Simulation summary

According to r2SCAN, CaVAsO6 in P-31c has a hole mass (in the ab plane) of 5.1 m_e and a hole mass (along c) of 3.2 m_e.
According to r2SCAN+rVV10, C8H12N2O4 in P-1 has a hole mass (at 22° from the normal to the bc plane) of 12 m_e and a hole mass (at 12° from [110]) of 16 m_e.
According to r2SCAN+rVV10, BaSrMnS3 in Pnma has a hole mass (along c) of 2.9 m_e, a hole mass (along a) of 4.3 m_e and a hole mass (along b) of 17 m_e.
At the r2SCAN+U level, Al3CrO6 in Pc shows a hole mass (along c) of 2.3 m_e.